Computed values

According to r2SCAN+U, triclinic K4Fe(P3O9)2·4H2O (space group P-1) has a conventional cell volume of 512.5 Å³ and a number of formula units Z of 1.
According to PET-OMAD-S (machine-learned potential), antiperovskite Sc3InB (space group Pm-3m) has a unit cell volume (Z = 1) of 99.62 Å³.
According to DFT-r2SCAN, triclinic ordered Si1.25Ge1.75N4 (space group P1) has a unit cell volume of 323.4 Å³ and a number of atoms in the cell of 28.
At the DFT (LDA) level, trigonal HfSTe (space group P3m1) shows a unit cell volume (6 atoms) of 147.5 Å³.
According to PET-OMat-S (machine-learned potential), rhombohedral BeZn4SSe4 (space group R3m) has a cell volume (hexagonal axes) of 650.2 Å³, a number of atoms in the cell of 30 and a volume per atom of 21.67 Å³.
According to DFT-r2SCAN, trigonal CuRhTe2 (space group P-3m1) has a volume of the conventional unit cell of 81.60 Å³ and a number of formula units Z of 1.
According to PET-OMAD-S+D3(BJ) (machine-learned potential), orthorhombic rubidium lead iodide (space group Pnma) has a cell volume V (Z = 4) of 769.0 Å³ and a volume per atom of 38.45 Å³.
At the DFT-r2SCAN level, tetragonal ordered Sc0.6Al0.4N (space group I4/mmm) shows a cell volume V (20 atoms) of 207.1 Å³ and a volume per atom of 10.35 Å³.
According to r2SCAN+D3(BJ), triclinic C8H6N2O2Se4 (space group P-1) has a volume of the unit cell of 287.3 Å³ and a number of formula units Z of 1.
At the PET-OMat-S (machine-learned potential) level, LaCu4Ni (space group Cmmm) shows a cell volume V of 185.3 Å³ and a number of atoms in the cell of 12.
According to HISS, tetragonal Ba2IrHgN (space group P4/mmm) has a unit cell volume of 129.6 Å³ and a number of formula units Z of 1.
According to DFT-PBEsol, orthorhombic ordered NbMo0.5W0.5 (space group Imm2) has a cell volume V (8 atoms) of 130.7 Å³.
According to rev-vdW-DF2, triclinic Cs2Au2Cl5 (space group P-1) has a volume of the unit cell of 291.2 Å³ and a number of formula units Z of 1.
At the BLYP+D3(BJ) level, Na2CdGeTe2Se2 (space group C2) (remark: doubtful: it relaxed to a cell whose proportions differ from the given one's by over 8%) shows a unit cell volume (16 atoms) of 428.1 Å³.
According to DFT-PBE, triclinic FeGa2SiO6 (space group P-1) has a cell volume V (Z = 2) of 215.4 Å³.
At the PET-OMAD-S+D3(BJ) (machine-learned potential) level, hexagonal Cd3Se2Te (space group P6_3mc) shows a unit cell volume (12 atoms) of 349.2 Å³.
At the SevenNet-l3i5 (machine-learned potential) level, LiAuF4 (space group I4/mcm) shows a cell volume of 303.1 Å³ and a number of atoms in the cell of 24.
At the DFT-PBEsol level, rhombohedral BaCuZn2 (space group R3m) shows a conventional cell volume (hexagonal axes, 12 atoms) of 272.7 Å³.
According to r2SCAN0, trigonal Rb2ThCl6 (space group P-3m1) has a unit cell volume of 288.0 Å³ and a number of formula units Z of 1.
At the AM05 level, antiferroelectric orthorhombic sodium niobate (space group Pbcm) shows a unit cell volume of 478.8 Å³ and a number of atoms in the cell of 40.
According to DFT-r2SCAN, orthorhombic HfTi4In (space group Cmmm) has a unit cell volume (12 atoms) of 225.5 Å³.
At the DFT-r2SCAN level, trigonal Y2CF (space group P-3m1) shows a volume of the unit cell (Z = 2) of 144.5 Å³ and a volume per atom of 18.06 Å³.
At the DFT-r2SCAN level, CsCl-type ruthenium aluminide shows a volume of the unit cell of 26.51 Å³ and a number of formula units Z of 1.
At the DFT-r2SCAN level, Cs3PO4 (space group Pnma) shows a unit-cell volume of 708.2 Å³ and a number of formula units Z of 4.